* Fm-3m YH2(110) on R3m GeTe(11-20): r²SCAN+rVV10 (remark: this method failed a lab check: work of separation) work of separation per unit area 1.39 J m⁻²
* TiO2(101) (I41/amd) on top of trigonal HfS2(0001): r²SCAN+rVV10 work of separation per unit area 0.268 J m⁻², shortest distance across the interface 2.83 Å, interface dipole 0.0534 eV
* hexagonal Hf(10-11) on top of tetragonal Nb5Te4(110): r²SCAN+rVV10 work of separation per unit area 2.33 J m⁻², shortest distance across the interface 2.88 Å, CPD 0.25 eV
* Fm-3m Mg2Sn(110) on I-42d AgInSe2(101): r²SCAN+rVV10 work of separation per unit area 0.99 J m⁻², shortest distance across the interface 2.59 Å, interface dipole -0.64 eV